Crystal & Space group & Case & Method & Result \\
\hline
VZn$_{15}$ & P$\bar{6}$m2 & - & r2SCAN & field gradient Vzz (V) -0.26 ×10²¹ V/m²; field gradient's asymmetry (V) 0.26; quadrupole coupling size (V) 0.328 MHz; highest NQR line (V) 0.070 MHz \\
BaAl$_{2}$Te$_{2}$Se$_{2}$ & Cccm & CB electrons & r2SCAN with spin–orbit coupling & Seebeck coefficient at 600 K (doping 1e+18 per cm³) -484 μV/K; Seebeck coefficient at 600 K (doping 1e+19 per cm³) -290 μV/K; Seebeck coefficient at 600 K (doping 1e+20 per cm³) -125 μV/K; Seebeck coefficient at 600 K (doping 1e+21 per cm³) -71 μV/K \\
olivine LiMnAsO$_{4}$ & - & - & r2SCAN+U & largest atomic moment 4.24 μB; magnetisation 0.00 T; lead of parallel spins over the best other order -14 meV per magnetic atom \\
Sr$_{3}$Mn$_{2}$AmO$_{8}$ & Amm2 & - & r2SCAN+U & sizes of spin moments (with spin-orbit coupling, Mn) 3.08 μB; sizes of spin moments (with spin-orbit coupling, Am) 5.25 μB; net spin moment (with spin-orbit coupling) 12.83 μB per formula unit \\
Y$_{2}$ZnIn$_{3}$ & P6$_{3}$/mmc & - & r2SCAN & colour CIELAB (L*) 79; colour CIELAB (a*) -4; colour CIELAB (b*) 2; colour CIELAB (C*) 5 \\
TiPN$_{3}$ & P$\bar{1}$ & - & r2SCAN & bulk over shear modulus 1.61; longitudinal sound speed 10.2 km/s; transverse sound speed 5.96 km/s; mean sound speed 6.61 km/s; Debye temperature 919 K; minimum lattice thermal conductivity 2.7 W/(m K) \\
RbBa$_{2}$Ni$_{2}$F$_{11}$ & I4/mmm & - & r2SCAN+U & net moment 0.0 μB/atom \\
Ag2MgGeTe4 & I-42m & - & r2SCAN with spin–orbit coupling & valence spin splitting 3 meV; valence spin splitting coefficient α 0.48 eV Å; conduction spin splitting 0.00 meV; conduction spin splitting coefficient α 0.19 eV Å \\